Calculated properties

r²SCAN run on coesite (silica) (C2/c) finished: unit cell volume (Z = 16) = 549.9 Å³
LDA run on neodymium cuprate (I4/mmm) finished: unit cell volume (14 atoms) = 172.4 Å³, volume per atom = 12.32 Å³